Simulation summary

r²SCAN+D4 gives AlAgS2 (P6_3/mmc, no. 194) a volume of the conventional unit cell (Z = 2) of 155.1 Å³. r2SCAN gives Eu2SiS4 (P21) a volume of the conventional unit cell of 333.6 Å³ and a number of formula units Z of 2. r2SCAN gives orthorhombic TaNaO3 (Pnma, no. 62) a volume of the conventional unit cell of 234.0 Å³ and a number of atoms in the cell of 20. PET-OMat-S (machine-learned potential) predicts that pseudobrookite-type Ti2FeO5 has a volume of the conventional unit cell (32 atoms) of 382.8 Å³ and a volume per atom of 11.96 Å³. r²SCAN+D3(BJ)-ATM gives CdCa2O3 (Immm, no. 71) a volume of the conventional unit cell (12 atoms) of 170.0 Å³. HSE06 predicts that SnSrP2O8 (P-3, no. 147) has a volume of the conventional unit cell of 156.7 Å³ and a number of formula units Z of 1. EAM (force field) predicts that Pd (Fm-3m) has a volume of the conventional unit cell (4 atoms) of 58.88 Å³ and a volume per atom of 14.72 Å³. PBE0 gives SnNb2C MAX phase a volume of the conventional unit cell (Z = 2) of 125.0 Å³ and a volume per atom of 15.62 Å³.